Calculated properties

| Compound | Space group | Functional | Shortest Ta–O distance [Å] | Shortest Tl–O distance [Å] | Shortest Rb–O distance [Å] |
|---|---|---|---|---|---|
| Rb2TlTaO4 | I-4, no. 82 | DFT-r2SCAN | 1.86 | 2.65 | 2.75 |